DFT results

CoFe2 (Fmmm) / PBE (remark: another spin order may be lower) / magnetic moment: 6.92 μB per formula unit
Co4InAl (P-6m2) / LDA (remark: another spin order may be lower) / magnetic moment: 3.10 μB per formula unit
SrIn2PaI8 (P2/m, monoclinic) / r2SCAN+rVV10 / magnetic moment: 0.00 μB per formula unit
MnPb2 (I4/mcm) / LDA (remark: not the ground state) / magnetic moment: 2.65 μB per formula unit
Nd2InAl (P4/mmm, tetragonal) / TASK (remark: another spin order may be lower) / magnetic moment: 7.62 μB per formula unit
NiPtCl6 (P-31c, trigonal) / r2SCAN+U+rVV10 / magnetic moment: 0.00 μB per formula unit
rock-salt ScN (Fm-3m) / r2SCAN+rVV10 / magnetic moment: 0.00 μB per formula unit
V2O3 (P21/m, monoclinic) / r2SCAN+U / magnetic moment: 0.00 μB per formula unit
SmPt4In (F-43m, cubic) / r2SCAN (remark: 4f moments left out) / magnetic moment: 0.00 μB per formula unit
CaFe2Si2 (I4/mmm, tetragonal) / r2SCAN / magnetic moment: 0.00 μB per formula unit
FeNb2VO8 (Imm2, orthorhombic) / PBE+U (remark: another spin order may be lower) / magnetic moment: 3.0 μB per formula unit
Sn2ClF3 (P213, cubic) / r2SCAN / magnetic moment: 0.00 μB per formula unit